DFT results

| Formula | Space group | Functional | Remark | Result |
|---|---|---|---|---|
| orthorhombic LaTiO$_3$ | Pnma, orthorhombic | r2SCAN+U | - | magnetic moment per formula unit 0.00 μB |
| zinc indium chromium oxide Zn$_4$InCrO$_7$ | P6$_3$/mmc, hexagonal | PBE+U | another spin order may be lower | total spin moment per formula unit 3.00 μB |
| Fe5CoRh2 | I4/mmm | r2SCAN | - | magnetic moment 18.70 μB per formula unit |
| potassium gold manganese fluoride K$_2$AuMnF$_6$ | Fm$\bar{3}$m, cubic | PBEsol | another spin order may be lower | net magnetic moment 4.0 μB/formula unit |
| Ta-Cr-Ir compound TaCrIr$_6$ | P4/mmm, tetragonal | MS0 | another spin order may be lower | total spin moment 1.56 μB/formula unit |
| SnBaTl<sub>2</sub>Se<sub>4</sub> | I-42m | r2SCAN | - | total spin moment 0.00 μB per formula unit |
| cubic GeTe | Fm$\bar{3}$m, cubic | r2SCAN | - | magnetic moment per formula unit 0.00 μB |
| Co<sub>2</sub>NaAs<sub>2</sub> | I4/mmm | r2SCAN | - | magnetic moment per formula unit 0.00 μB |